DFT results

* HZO (HfZrO4) (Pc), Y_Hf-Sr_Hf, alloy in an ordered configuration: HSE06 hybrid DFT association energy (> 0 is attractive) for E_F = E_v + E_g/2 -0.36 eV, association energy (> 0 is attractive) for n-type limit, E_F = E_c -0.36 eV, association energy (> 0 is attractive) for neutral pair from neutral constituents 0.44 eV
* magnesium oxide (MgO), F_O-B_Mg: r2SCAN meta-GGA (remark: B_Mg–F_O can rearrange into a lower defect) association energy (> 0 is attractive) for B_Mg (q = +1) + F_O (q = +1) -> (B_Mg–F_O) (q = +2) 0.36 eV, association energy (> 0 is attractive) for B_Mg (q = 0) + F_O (q = +1) -> (B_Mg–F_O) (q = +1) 0.86 eV, association energy (> 0 is attractive) for B_Mg (q = -1) + F_O (q = +1) -> (B_Mg–F_O) (q = 0) 1.46 eV
* rutile tin dioxide (P4_2/mnm), H_i-Zn_Sn: HSE06 hybrid DFT (remark: the host may rearrange around Zn_Sn–H_i(+1)) association energy (> 0 is attractive) for Zn_Sn (q = 0) + H_i (q = +1) -> (Zn_Sn–H_i) (q = +1) 0.86 eV
* Cu2O (Pn-3m), Cl on O's site next to a vacancy of O: r2SCAN meta-GGA association energy (> 0 is attractive) for Cl_O (q = +1) + V_O (q = 0) -> (Cl_O–V_O) (q = +1) 0.69 eV, association energy (> 0 is attractive) for Cl_O (q = 0) + V_O (q = 0) -> (Cl_O–V_O) (q = 0) 0.35 eV
* cubic calcium fluoride, V_Ca-Y_Ca: HSE06 hybrid DFT (remark: the host may rearrange around Y_Ca–v_Ca(+1); the host may rearrange around v_Ca(+1); a lower state of v_Ca(+1) may be missing) association energy (> 0 is attractive) for Fermi level at the host's own trapped hole's level -0.35 eV
* monoclinic hafnia (P2_1/c), Si_Hf-Nb_Hf: HSE06 hybrid DFT association energy (> 0 is attractive) for Nb_Hf (q = +1) + Si_Hf (q = +1) -> (Nb_Hf–Si_Hf) (q = +2) 0.15 eV, association energy (> 0 is attractive) for Nb_Hf (q = +1) + Si_Hf (q = 0) -> (Nb_Hf–Si_Hf) (q = +1) 0.38 eV, association energy (> 0 is attractive) for Nb_Hf (q = 0) + Si_Hf (q = 0) -> (Nb_Hf–Si_Hf) (q = 0) 0.06 eV, association energy (> 0 is attractive) for Nb_Hf (q = -1) + Si_Hf (q = 0) -> (Nb_Hf–Si_Hf) (q = -1) 0.18 eV, association energy (> 0 is attractive) for Nb_Hf (q = -1) + Si_Hf (q = -1) -> (Nb_Hf–Si_Hf) (q = -2) 0.00 eV
* beta-Si3N4 (P63/m), Ge on Si's site next to interstitial H: PBE0 association energy (> 0 is attractive) for Ge_Si (q = 0) + H_i (q = +1) -> (Ge_Si–H_i) (q = +1) 0.06 eV, association energy (> 0 is attractive) for Ge_Si (q = 0) + H_i (q = -1) -> (Ge_Si–H_i) (q = -1) 0.69 eV
* monoclinic IGZO (InGaZnO4) (P2/m), Li_Zn-F_O, alloy in an ordered configuration: r2SCAN meta-GGA association energy (> 0 is attractive) for F_O (q = +1) + Li_Zn (q = -1) -> (F_O–Li_Zn) (q = 0) 0.67 eV
* silicon (Si), H_i-Sb_Si: HSE06 hybrid DFT association energy (> 0 is attractive) for p-type limit, E_F = E_v -0.44 eV, association energy (> 0 is attractive) for E_F = E_v + E_g/2 0.59 eV, association energy (> 0 is attractive) for n-type limit, E_F = E_c 1.04 eV, association energy (> 0 is attractive) for neutral pair from neutral constituents 1.54 eV
* monoclinic gallium(III) oxide, Be_Ga-Be_Ga: PBE0 (remark: the host may rearrange around Be_Ga–Be_Ga(+2)) association energy (> 0 is attractive) for Be_Ga (q = +1) + Be_Ga (q = +1) -> (Be_Ga–Be_Ga) (q = +2) 0.32 eV
* 2H-WSe2 (P63/mmc), O on Se's site next to interstitial H: r2SCAN meta-GGA association energy (> 0 is attractive) for O_Se (q = 0) + H_i (q = +1) -> (O_Se–H_i) (q = +1) 0.13 eV, association energy (> 0 is attractive) for O_Se (q = 0) + H_i (q = 0) -> (O_Se–H_i) (q = 0) 0.13 eV
* rhombohedral LAO, N_O-Ca_La: PBE0 (remark: the host may rearrange around Ca_La–N_O(+1); the host may rearrange around N_O(+2)) association energy (> 0 is attractive) for Ca_La (q = -1) + N_O (q = +2) -> (Ca_La–N_O) (q = +1) 0.85 eV
* C (Fd-3m), N on C's site next to S on C's site: HSE06 hybrid DFT association energy (> 0 is attractive) for N_C (q = +1) + S_C (q = +1) -> (N_C–S_C) (q = +2) 0.33 eV, association energy (> 0 is attractive) for N_C (q = 0) + S_C (q = +1) -> (N_C–S_C) (q = +1) 3.17 eV
* gallium nitride (GaN), Sn_Ga-Mg_Ga: HSE06 hybrid DFT association energy (> 0 is attractive) for Mg_Ga (q = -1) + Sn_Ga (q = +1) -> (Mg_Ga–Sn_Ga) (q = 0) 0.48 eV
* monoclinic zirconium dioxide, V_Zr-Ge_Zr: r2SCAN meta-GGA (remark: the host may rearrange around Ge_Zr–v_Zr(0); the host may rearrange around v_Zr(0); v_Zr can rearrange into a lower defect) association energy (> 0 is attractive) for Ge_Zr (q = 0) + V_Zr (q = 0) -> (Ge_Zr–V_Zr) (q = 0) 0.68 eV
* alpha-quartz SiO2 (P3221), C on Si's site next to interstitial F: r2SCAN meta-GGA (remark: C_Si–F_i(+1) can rearrange into a lower defect; C_Si–F_i can rearrange into a lower defect; F_i(+1) can rearrange into a lower defect; F_i can rearrange into a lower defect) association energy (> 0 is attractive) for C_Si (q = 0) + F_i (q = +1) -> (C_Si–F_i) (q = +1) 1.90 eV
* gallium arsenide (GaAs), N_As-Ga_As: HSE06 hybrid DFT association energy (> 0 is attractive) for p-type limit, E_F = E_v 0.27 eV, association energy (> 0 is attractive) for E_F = E_v + E_g/2 0.24 eV, association energy (> 0 is attractive) for n-type limit, E_F = E_c 0.15 eV, association energy (> 0 is attractive) for neutral pair from neutral constituents 0.31 eV
* alpha-SnO (P4/nmm), F on O's site next to interstitial H: HSE06 hybrid DFT association energy (> 0 is attractive) for F_O (q = +1) + H_i (q = +1) -> (F_O–H_i) (q = +2) -0.01 eV
* Si2N2O (Cmc21), O on N's site next to a vacancy of Si: HSE06 hybrid DFT (remark: O_N–v_Si can rearrange into a lower defect; v_Si can rearrange into a lower defect) association energy (> 0 is attractive) for O_N (q = +1) + V_Si (q = 0) -> (O_N–V_Si) (q = +1) 1.75 eV, association energy (> 0 is attractive) for O_N (q = +1) + V_Si (q = -1) -> (O_N–V_Si) (q = 0) 3.29 eV
* 3C-SiC (F-43m), vacancy of Si next to interstitial H: r2SCAN meta-GGA (remark: v_Si–H_i(+1) can rearrange into a lower defect; v_Si–H_i can rearrange into a lower defect; v_Si can rearrange into a lower defect) association energy (> 0 is attractive) for V_Si (q = 0) + H_i (q = +1) -> (V_Si–H_i) (q = +1) 2.81 eV